First-principles data

| Crystal | Symmetry | Theory | ΔE$_f$ [eV atom⁻¹] |
|---|---|---|---|
| C$_{16}$H$_{12}$O$_2$ | P2$_1$, no. 4 | rVV10 | -0.17 |